DFT results

[r2SCAN] Ta2VMo3 in #123: energy above the convex hull = 38 meV atom⁻¹, cohesive energy (E_coh) = 6.39 eV atom⁻¹, DOS at EF = 0.64 per eV per atom, γ_bare = 9.06 mJ/(mol K²), ρ_calc = 12.2 g/cm^3, formation energy E_f calculated with spin–orbit coupling (SOC) = -0.155 eV atom⁻¹
[r2SCAN] La2Ir3PtSn4 in #115: energy above the convex hull = 30 meV atom⁻¹, cohesive energy (E_coh) = 5.53 eV atom⁻¹, DOS at EF = 0.55 per eV per atom, γ_bare = 12.9 mJ/(mol K²), ρ_calc = 11.43 g/cm^3, formation energy E_f calculated with spin–orbit coupling (SOC) = -0.714 eV atom⁻¹
[r2SCAN] Zr2IrGa8 in #123: energy above the convex hull = 17 meV atom⁻¹, cohesive energy (E_coh) = 4.25 eV atom⁻¹, DOS at EF = 0.35 per eV per atom, γ_bare = 8.9 mJ/(mol K²), ρ_calc = 8.24 g/cm^3, formation energy E_f calculated with spin–orbit coupling (SOC) = -0.500 eV atom⁻¹
[r2SCAN] WC-type ruthenium monoboride (RuB): energy above the convex hull = 0.0 meV atom⁻¹, cohesive energy (E_coh) = 6.60 eV atom⁻¹, DOS at EF = 0.25 per eV per atom, γ_bare = 1.18 mJ/(mol K²), ρ_calc = 9.24 g/cm^3
[r2SCAN] Li3Np3TiS8 in #166: energy above the convex hull = 39 meV atom⁻¹, cohesive energy (E_coh) = 4.90 eV atom⁻¹, DOS at EF = 0.10 per eV per atom, γ_bare = 3.5 mJ/(mol K²), ρ_calc = 5.29 g/cm^3, formation energy E_f calculated with spin–orbit coupling (SOC) = -1.792 eV atom⁻¹
[r2SCAN] Ni8Al2As in #71: energy above the convex hull = 92 meV atom⁻¹, cohesive energy (E_coh) = 4.60 eV atom⁻¹, DOS at EF = 0.57 per eV per atom, γ_bare = 14.7 mJ/(mol K²), ρ_calc = 7.80 g/cm^3
[r2SCAN] Ti2CuZn5 in #139: energy above the convex hull = 51 meV atom⁻¹, cohesive energy (E_coh) = 2.77 eV atom⁻¹, DOS at EF = 0.35 per eV per atom, γ_bare = 6.56 mJ/(mol K²), ρ_calc = 7.10 g/cm^3
[r2SCAN] Zr2CoCu in #123: energy above the convex hull = 39 meV atom⁻¹, cohesive energy (E_coh) = 5.20 eV atom⁻¹, DOS at EF = 0.69 per eV per atom, γ_bare = 6.52 mJ/(mol K²), ρ_calc = 7.46 g/cm^3
[r2SCAN] Sc6Mn5Al7 in P63/mcm: energy above the convex hull = 0.0 meV atom⁻¹, cohesive energy (E_coh) = 4.08 eV atom⁻¹, DOS at EF = 0.71 per eV per atom, γ_bare = 29.9 mJ/(mol K²), ρ_calc = 3.84 g/cm^3
[r2SCAN] NbMoIrPt in #47: energy above the convex hull = 15 meV atom⁻¹, cohesive energy (E_coh) = 6.74 eV atom⁻¹, DOS at EF = 0.47 per eV per atom, γ_bare = 4.48 mJ/(mol K²), ρ_calc = 15.52 g/cm^3, formation energy E_f calculated with spin–orbit coupling (SOC) = -0.522 eV atom⁻¹
[r2SCAN] IrGaSn3 in #12: energy above the convex hull = 109 meV atom⁻¹, cohesive energy (E_coh) = 4.08 eV atom⁻¹, DOS at EF = 0.32 per eV per atom, γ_bare = 3.80 mJ/(mol K²), ρ_calc = 9.21 g/cm^3, formation energy E_f calculated with spin–orbit coupling (SOC) = -0.121 eV atom⁻¹
[r2SCAN] V4Mo3Mn in #123: energy above the convex hull = 27 meV atom⁻¹, cohesive energy (E_coh) = 4.98 eV atom⁻¹, DOS at EF = 0.59 per eV per atom, γ_bare = 11.12 mJ/(mol K²), ρ_calc = 8.05 g/cm^3